First-principles data

AlZnCu6Sr2 (#12) was studied in r2SCAN, where its width of hyperbolic range equals 0.00 eV and its mean interband ε2 from 800 to 2500 nm equals 44.
Au4Cu2Ba3 (#12) was studied in r2SCAN, where its width of hyperbolic range equals 0.00 eV and its mean interband ε2 from 800 to 2500 nm equals 17.
Rh3Ga2Al2 (R-3m) was studied in r2SCAN, where its width of hyperbolic range equals 0.00 eV and its mean interband ε2 from 800 to 2500 nm equals 24.
Within r2SCAN, SrMg10Pd2 (Fmmm) is found to have a width of hyperbolic range of 0.00 eV and a mean interband ε2 from 800 to 2500 nm of 52.
Within r2SCAN, TiZrMg (#129) is found to have a width of hyperbolic range of 0.00 eV and a mean interband ε2 from 800 to 2500 nm of 49.
GaCu6PtBa2 (#166) was studied in r2SCAN, where its width of hyperbolic range equals 0.00 eV and its mean interband ε2 from 800 to 2500 nm equals 32.
Within r2SCAN, VNi9Ge2 (P4/mmm) is found to have a width of hyperbolic range of 0.00 eV and a mean interband ε2 from 800 to 2500 nm of 62.
Within r2SCAN, ordered Ba0.5Ca0.5Ga2 (#71) is found to have a width of hyperbolic range of 0.00 eV and a mean interband ε2 from 800 to 2500 nm of 20.
Ni4ZnB (Immm) was studied in r2SCAN, where its width of hyperbolic range equals 0.00 eV and its mean interband ε2 from 800 to 2500 nm equals 56.
InPtRh (#194) was studied in r2SCAN, where its width of hyperbolic range equals 0.00 eV and its mean interband ε2 from 800 to 2500 nm equals 33.
Ga4ZnSc (#71) was studied in r2SCAN, where its width of hyperbolic range equals 0.00 eV and its mean interband ε2 from 800 to 2500 nm equals 62.
Within r2SCAN, ZrAu2Ge (#123) is found to have a width of hyperbolic range of 0.00 eV and a mean interband ε2 from 800 to 2500 nm of 41.